Simulation summary

According to r2SCAN, Ga8Sr3Zn3 (space group C2/m) has a width of the hyperbolic frequency range of 0.00 eV and a mean imaginary part of the interband dielectric function from 800 to 2500 nm of 48.
According to LDA, the (10-10) surface of MgNSc2 (space group P63/mmc) (slab thickness = 11.1 Å) has a vacuum work function of 3.11 eV.
According to r2SCAN, Cr2FeV (space group F-43m) has an ε2 at 0.5 eV excluding the intraband (Drude) term of 22, an ε2 at 0.75 eV excluding the intraband (Drude) term of 29, an ε2 at 1 eV excluding the intraband (Drude) term of 39, an ε2 at 1.25 eV excluding the intraband (Drude) term of 41, an ε2 at 1.5 eV excluding the intraband (Drude) term of 34 and an ε2 at 2 eV excluding the intraband (Drude) term of 24.
At the r2SCAN level, Hf2ZrNiPd3As4 (space group Pm) shows a bulk modulus B of 137 GPa.
According to r2SCAN+D3(BJ), As2PSc6Se3 (space group C2/m) (+2.4% [100] uniaxial strain) has a V/N of 19.9 Å³/atom.
According to r2SCAN, Fe2LaSn (space group P63/mmc) (constrained to the LaFe2Ge lattice) has a theoretical E_gap of 0.00 eV.
At the HSE06 level, CdInPS (space group R3m) shows a theoretical E_gap of 1.53 eV.
At the r2SCAN+rVV10 level, Ga3ZrCl7 (space group Cm) shows an avg. Bader vol. (Ga) of 24.4 Å³, an avg. Bader vol. (Zr) of 11.7 Å³ and an avg. Bader vol. (Cl) of 30.0 Å³.
According to r2SCAN+rVV10, CdHg2Se2Te (space group Cmc21) (remark: may be too low, without LO-TO splitting) has an upper limit of the phonon spectrum of 189 cm-1.
According to r2SCAN+rVV10, C12H14N2O5 (space group P-1) has a shortest H–N distance of 1.02 Å, a shortest H–O distance of 1.03 Å, a shortest C–H distance of 1.08 Å, a shortest C–O distance of 1.22 Å, a shortest O–N distance of 1.23 Å and a shortest C–C distance of 1.38 Å.
At the r2SCAN+rVV10 shifted to the HSE06 gap level, Cl6InTl2Y (space group R3) shows a RI at 589 nm (polarization ⊥ c) of 2.05 and a n (E ∥ c, λ = 589 nm) of 2.06.
At the r2SCAN level, Ag6Mg5Zr (space group Immm) shows a ρλ along the worst axis of 26.5 ×10⁻¹⁶ Ω m².